Computed values

[r²SCAN shifted to the HSE06 gap] RbLiSiH6 (P312): onset of direct absorption at 1 per μm = 4.13 eV, theoretical onset above band gap = 0.98 eV, onset of direct absorption at 10 per μm = 5.28 eV, direct absorption at 589 nm = 0.00 per μm, efficiency of an ideal solar cell 0.5 μm thick by direct absorption = 0.4 %
[LDA (VWN)] tetragonal Pt₂NbMn (P4/mmm): net moment = 0.48 μB per atom
[OFR2] orthorhombic Sn₂Rh (Cmce), uniaxially strained by -1% along [100] (remark: doubtful: the average over energy may be far from the value at the Fermi level itself, and can even change the other way): density of states within about 0.4 eV of the Fermi level = 0.385 states/eV per atom
[r²SCAN+U] MnP4O12 (P21): mean spins with what they induce (Mn) = 3 μB
[hybrid DFT (HSE06)] monoclinic cesium plutonyl chloride (C2/m): theoretical band gap = 2.73 eV
[DFT (r2SCAN)] hexagonal ZnPtMg (P6̄m2): plasma frequency = 7.32 eV, rms Fermi velocity = 11.0 ×10⁵ m/s, resistivity times mean free path = 10.3 ×10⁻¹⁶ Ω m², lowest plasma frequency = 5.09 eV, highest plasma frequency = 8.20 eV, resistivity times mean free path along best axis = 8.39 ×10⁻¹⁶ Ω m²
[DFT (r2SCAN)] a-Hf₂Si₂N₂O₅, oxygen-site bromine (Br_O), averaged over sites, E_F = E_VBM, μ referenced to solid Br₂ and molecular O₂ (remark: the same calculation in HSE06 failed its lab check in oxides; a learned potential made the glass): formation energy (charge +1) = 2.65 eV, formation energy (charge 0) = 5.20 eV, formation energy (charge -1) = 7.89 eV
[r²SCAN+rVV10] CsCuIn2Br8 (R-3): volume = 31.6 Å³ per atom